Simulation summary

orthorhombic ZrAs4O12 (Pbcn) | r²SCAN | total spin moment 0.00 μB/formula unit